DFT results

YFe4Ni8 (I4/mmm); r2SCAN; E_above_hull 79 meV/atom; energy of cohesion 4.73 eV per atom; total DOS at the Fermi energy 0.96 per eV per atom; γ_bare 29.5 mJ/(mol K²); theoretical density 8.05 g/cm3